First-principles data

According to PBEsol+DMFT, SnVHf2S8 (space group #10) has a largest long-lived d-shell local moment in the paramagnetic state of 1.078 μ_B and a largest unscreened (instantaneous) d-shell local moment of 1.864 μ_B.
According to PBEsol+DMFT, IrRu (space group #51) has a largest long-lived d-shell local moment in the paramagnetic state of 0.105 μ_B, a largest unscreened (instantaneous) d-shell local moment of 1.579 μ_B and a quasiparticle mass renormalization of 1.112.
At the PBEsol+DMFT level, RhCrZr2 (space group #65) shows a largest long-lived d-shell local moment in the paramagnetic state of 1.266 μ_B, a largest unscreened (instantaneous) d-shell local moment of 2.341 μ_B and a quasiparticle mass renormalization of 1.878.
According to PBEsol+DMFT, NiPd4 (space group #87) has a largest long-lived d-shell local moment in the paramagnetic state of 0.789 μ_B and a largest unscreened (instantaneous) d-shell local moment of 1.056 μ_B.
According to PBEsol+DMFT, L12 Fe3Ge (+3% isotropic strain within the (001) plane) has a largest long-lived d-shell local moment in the paramagnetic state of 2.100 μ_B and a largest unscreened (instantaneous) d-shell local moment of 2.474 μ_B.
At the PBEsol+DMFT level, O1-NiO2 (+1.6% uniaxial deformation along [1-100], cell otherwise fixed) shows a largest long-lived d-shell local moment in the paramagnetic state of 0.000 μ_B and a largest unscreened (instantaneous) d-shell local moment of 1.195 μ_B.
At the PBEsol+DMFT level, Pd8Co2PtFe (space group #6) shows a largest long-lived d-shell local moment in the paramagnetic state of 2.969 μ_B and a largest unscreened (instantaneous) d-shell local moment of 3.079 μ_B.
At the PBEsol+DMFT level, AlTiRu (space group #107) (+2.25% shear deformation between [110] and [001]) shows a largest long-lived d-shell local moment in the paramagnetic state of 0.301 μ_B, a largest unscreened (instantaneous) d-shell local moment of 1.613 μ_B and a quasiparticle mass renormalization of 1.234.
At the PBEsol+DMFT level, InNi3Sc4 (space group #166) shows a largest long-lived d-shell local moment in the paramagnetic state of 0.093 μ_B, a largest unscreened (instantaneous) d-shell local moment of 1.022 μ_B and a quasiparticle mass renormalization of 1.169.
According to PBEsol+DMFT, infinite-layer SrCuO2 (space group P4/mmm) has a largest long-lived d-shell local moment in the paramagnetic state of 0.169 μ_B, a largest unscreened (instantaneous) d-shell local moment of 0.753 μ_B and a quasiparticle mass renormalization of 1.618.
At the PBEsol+DMFT level, BiCoY6Sb (space group #174) (+1% isotropic strain within the (10-10) plane) shows a largest long-lived d-shell local moment in the paramagnetic state of 0.235 μ_B, a largest unscreened (instantaneous) d-shell local moment of 1.497 μ_B and a quasiparticle mass renormalization of 1.067.
At the PBEsol+DMFT level, Pd6NiBi (space group P4/mmm) (-1% uniaxial strain along [001]) shows a largest long-lived d-shell local moment in the paramagnetic state of 0.792 μ_B and a largest unscreened (instantaneous) d-shell local moment of 1.050 μ_B.
According to PBEsol+DMFT, Al2AuPt2Ru (space group #115) has a largest long-lived d-shell local moment in the paramagnetic state of 0.641 μ_B, a largest unscreened (instantaneous) d-shell local moment of 1.719 μ_B and a quasiparticle mass renormalization of 1.490.
According to PBEsol+DMFT, TiIn2CoO6 (space group #146) (+1.5% isotropic strain within the (0001) plane) has a largest long-lived d-shell local moment in the paramagnetic state of 2.854 μ_B and a largest unscreened (instantaneous) d-shell local moment of 2.881 μ_B.
At the PBEsol+DMFT level, Mn5Si2Al (space group #139) (lattice parameters set to Mn5Ga2Al values) shows a largest long-lived d-shell local moment in the paramagnetic state of 2.608 μ_B and a largest unscreened (instantaneous) d-shell local moment of 3.025 μ_B.
According to PBEsol+DMFT, CrNa3H6 (space group #12) (-0.5% isotropic strain within the (001) plane) has a largest long-lived d-shell local moment in the paramagnetic state of 3.282 μ_B and a largest unscreened (instantaneous) d-shell local moment of 3.458 μ_B.